When orthorhombic MgSr14Ba (space group Amm2) is calculated with r²SCAN (remark: metallic, and in good metals electrons carry most of the heat), the bulk over shear modulus is 2.14, the longitudinal sound speed is 2.70 km/s, the transverse sound speed is 1.45 km/s, the mean sound speed is 1.62 km/s, the Debye temperature is 127 K and the minimum lattice thermal conductivity is 0.22 W/(m K). We ran r²SCAN on Ca3Cu6Si2 (space group Im-3m) (remark: metallic, and in good metals electrons carry most of the heat) and found that its bulk over shear modulus is 1.76, its longitudinal sound speed is 5.30 km/s, its transverse sound speed is 3.01 km/s, its mean sound speed is 3.35 km/s, its Debye temperature is 391 K and its minimum lattice thermal conductivity is 0.97 W/(m K).